Computed values

## β-bismuth monoiodide
rev-vdW-DF2 results
cell volume V (16 atoms): 647.9 Å³
volume per atom: 40.49 Å³

## B1 strontium sulfide
DFT-PBE results
unit cell volume (8 atoms): 221.6 Å³

## Al₄AsP₂Sb (space group P4̄m2, #115)
DFT-r2SCAN results
unit cell volume: 185.1 Å³
number of atoms in the cell: 8

## Be₂P₃Pb₂Sb (space group C2, #5)
PET-OMat-S (machine-learned potential) results
volume of the unit cell: 369.4 Å³
number of atoms in the cell: 16